DFT results

Within r2SCAN with spin–orbit coupling, HgAgAsS3 (space group Cc) is found to have a undoped Seebeck coefficient (best conducting, 900 K) of -538 μV/K, a undoped Seebeck coefficient (second, 900 K) of -762 μV/K and a undoped Seebeck coefficient (third, 900 K) of -363 μV/K.
Within r2SCAN with spin–orbit coupling, Au2K2P2Se6 (space group C2/m) (remark: The undoped crystal's own electrons and holes change the coefficient by 10 μV/K or more up to 10¹⁸ per cm³ at 900 K, and the second set's often at heavier doping and lower temperature too. Those values hang on the gap, and on giving electrons and holes the same relaxation time. r2SCAN usually makes a gap too narrow. HSE06 gives these bands a gap of 1.74 eV) is found to have a undoped Seebeck coefficient (best conducting, 600 K) of -522 μV/K, a undoped Seebeck coefficient (best conducting, 900 K) of -391 μV/K, a undoped Seebeck coefficient (second, 600 K) of -631 μV/K, a undoped Seebeck coefficient (second, 900 K) of -474 μV/K, a undoped Seebeck coefficient (third, 600 K) of -424 μV/K and a undoped Seebeck coefficient (third, 900 K) of -235 μV/K.
Sc3RhC4 (space group C2/m) was studied in r2SCAN with spin–orbit coupling (remark: The undoped crystal's own electrons and holes change the coefficient by 10 μV/K or more up to 10²¹ per cm³ at 300 K, up to 10²¹ at 600 K and up to 10²¹ at 900 K, and the second set's often at heavier doping and lower temperature too. Those values hang on the overlap, and on giving electrons and holes the same relaxation time. r2SCAN can close a real gap), where its undoped Seebeck coefficient (third, 300 K) equals 2 μV/K, its undoped Seebeck coefficient (third, 600 K) equals 10 μV/K and its undoped Seebeck coefficient (third, 900 K) equals 20 μV/K.
Within r2SCAN with spin–orbit coupling, AlNi2Ti2Sb (space group I-42d) (remark: The undoped crystal's own electrons and holes change the coefficient by 10 μV/K or more up to 10¹⁹ per cm³ at 600 K and up to 10²⁰ at 900 K, and the second set's often at heavier doping and lower temperature too. Those values, of which some even have their sign reversed, hang on the gap, and on giving electrons and holes the same relaxation time. HSE06 gives these bands a gap of 0.79 eV) is found to have a undoped Seebeck coefficient (a, 600 K) of -314 μV/K, a undoped Seebeck coefficient (a, 900 K) of -266 μV/K, a undoped Seebeck coefficient (c, 600 K) of -353 μV/K and a undoped Seebeck coefficient (c, 900 K) of -276 μV/K.